{"formula": "Ti4MnIr", "sg": "P4/mmm", "case": "Ag substituting for Ir, 1 in 4", "xc": "r2SCAN+rVV10", "remark": "doubtful", "total spin magnetic moment of the cell [μ_B]": 4.413}
{"formula": "Ge4SSe3", "case": "Ga substituting for Ge (site 3 of 4) in a sheet, 1 in 16", "xc": "HSE06 hybrid DFT", "remark": "doubtful", "total spin magnetic moment of the cell [μ_B]": 1}
{"formula": "Y2Si2O7", "sg": "P21/m", "case": "W substituting for Y, 1 in 8", "xc": "r2SCAN meta-GGA", "total spin magnetic moment of the cell [μ_B]": 3}
{"formula": "CdAt3", "sg": "C2", "case": "Te substituting for At (site 1 of 4), 1 in 24", "xc": "r2SCAN meta-GGA", "total spin magnetic moment of the cell [μ_B]": 1, "largest on-site spin moment [μ_B]": 0.498}
{"formula": "FeAuZn", "sg": "P4/nmm, tetragonal", "case": "Mo-for-Fe substitution, 1 in 8", "xc": "DFT (PBEsol)", "remark": "doubtful", "total spin magnetic moment of the cell [μ_B]": 11.47}
{"formula": "BaHBr₂", "sg": "P2/m, monoclinic", "case": "neutral H vacancy, 32-atom cell", "xc": "TASK", "total spin magnetic moment of the cell [μ_B]": 0.994, "largest on-site spin moment [μ_B]": 0.395}
{"formula": "lithium niobite (LiNbO₂)", "case": "Sc-for-Nb substitution, 1 in 8", "xc": "mBEEF", "remark": "doubtful: the moment doesn't fit the electron count, so bands are partly filled on this k-mesh", "total spin magnetic moment of the cell [μ_B]": 1.004, "largest on-site spin moment [μ_B]": 0.179}
{"formula": "GaAlP₂", "sg": "C2, monoclinic", "case": "Mg-for-Al substitution (site 2 of 4), 1 in 8", "xc": "DFT-LDA", "remark": "doubtful", "total spin magnetic moment of the cell [μ_B]": 0.103, "largest on-site spin moment [μ_B]": 0.035}
{"formula": "Y6MoO12", "sg": "R-3", "case": "Hf substituting for Y, 1 in 12", "xc": "DFT (PBEsol)", "total spin magnetic moment of the cell [μ_B]": 1}
{"formula": "AcFI₂", "case": "Te-for-I substitution in a sheet, 1 in 18", "xc": "TASK", "total spin magnetic moment of the cell [μ_B]": 1, "largest on-site spin moment [μ_B]": 0.454}
{"formula": "chalcopyrite CdGeP₂", "case": "Sc-for-Cd substitution, 1 in 8", "xc": "r2SCAN meta-GGA", "remark": "doubtful: the moment doesn't fit the electron count, so bands are partly filled on this k-mesh", "total spin magnetic moment of the cell [μ_B]": 0.752, "largest on-site spin moment [μ_B]": 0.256}
{"formula": "CoCl₃", "case": "neutral Co vacancy in a sheet, 32-atom cell", "xc": "r2SCAN meta-GGA", "total spin magnetic moment of the cell [μ_B]": 7, "largest on-site spin moment [μ_B]": 2.865}
{"formula": "CaAg2IrF8", "sg": "P2/m", "case": "neutral Ag vacancy, 36-atom cell", "xc": "HSE12s", "total spin magnetic moment of the cell [μ_B]": 4, "largest on-site spin moment [μ_B]": 0.659}
{"formula": "NaSr₂RuO₆", "sg": "P2₁/c, monoclinic", "case": "neutral Ru vacancy, 40-atom cell", "xc": "MS-PBEl", "total spin magnetic moment of the cell [μ_B]": 4, "largest on-site spin moment [μ_B]": 0.691}
{"formula": "Na₂LiRhH₆", "sg": "P3̄m1, trigonal", "case": "Ca-for-Na substitution, 1 in 6", "xc": "r2SCAN+rVV10", "remark": "doubtful", "total spin magnetic moment of the cell [μ_B]": 0.000, "largest on-site spin moment [μ_B]": 0.000}
{"formula": "Na₂AgCl₃", "sg": "C2/m, monoclinic", "case": "Zn-for-Ag substitution, 1 in 5", "xc": "DFT-LDA", "remark": "doubtful: the run may have ended in a false, metastable or unconverged electronic or spin state", "total spin magnetic moment of the cell [μ_B]": 0.000, "largest on-site spin moment [μ_B]": 0.000}